crystal; space group; functional; conventional cell volume (Z = 4) [Å³]; volume per atom [Å³]
elpasolite Cs2NaYF6; Fm-3m; DFT-LDA; 677.8; 16.94